Calculated properties

Crystal & Space group & System & Functional & Result & experiment \\
\hline
BaCuScTe$_3$ & Cmcm & temperature: 300 & Boltzmann equation in PET-OMAD, on a structure that the potential relaxed and DFT didn't & average κ$_L$ at 300 K (MLIP, BTE) 1.57 W m-1 K-1; largest principal value of the lattice thermal conductivity tensor at 300 K (machine learning interatomic potential, phonon BTE) 2.35 W m-1 K-1; lattice thermal conductivity along the least conductive direction at 300 K (BTE, machine-learned potential) 0.92 W m-1 K-1; anisotropy factor κ$_{lat}$(max)/κ$_{lat}$(min) at T = 300 K from the BTE with MLIP force constants 2.56; orientation-averaged phonon thermal conductivity at 300 K excluding phonon-isotope scattering (BTE with MLIP force constants) 1.58 W m-1 K-1; phonon ⟨Γ/ω⟩ at 300 K (MLIP, BTE) 3.3 % & - \\
As$_2$O$_3$ (arsenic trioxide) & P1 & - & r2SCAN+D4 & computed E$_g$ 3.83 eV & As2O3 (monoclinic, P21/c): band gap = 4.0 eV \\
Fe$_3$Al$_3$Cr$_2$O$_{12}$ & R$\bar{3}$ & - & r2SCAN+U & formation energy -2.48 eV per atom & - \\
Mg$_3$Pd$_3$SnSb$_2$ & I$\bar{4}$m2 & - & PBEsol & cell volume per atom 20.5 Å³/atom & - \\